First-principles data

| formula | symmetry | functional | unit cell volume [Å³] | number of formula units Z |
|---|---|---|---|---|
| Ti2CoO4 | #227 | MACE-MPA-0 (machine-learned potential) | 619.4 | 8 |